With r2SCAN+rVV10, we obtain for K2Ag2SnS4 in P2/c a number of 3p electrons per potassium atom in filled states of 6.0, a barycentre of the filled part of the K 3p band referenced to the valence band edge E_v of -13.44 eV, a number of 4d electrons per silver atom in filled states of 9.8, a barycentre of the filled part of the Ag 4d band referenced to the valence band edge E_v of -2.99 eV, a number of 5s electrons per tin atom in filled states of 1.2 and a barycentre of the filled part of the Sn 5s band referenced to the valence band edge E_v of -8.32 eV.